Calculated properties

Ba4Bi2O in No. 107; HSE06 + SOC; electron mass in the lightest direction: 0.15 m_e; electron mass in the heaviest direction: 0.86 m_e; electron density of states mass: 0.24 m_e; effective density of conduction states at 300 K: 3e+18 per cm³; hole mass: 0.17 m_e; hole mass in the lightest direction: 0.12 m_e